With PBEsol, we obtain for Y3ZrO (Pm-3m, #221) a lowest q = 0 optical phonon frequency ν_opt (minus sign if imaginary) of 129.3 cm-1, a dimensionless electron–phonon coupling λel-ph of 0.563 and an electronic mean free path at T = 300 K of 2.892 nm.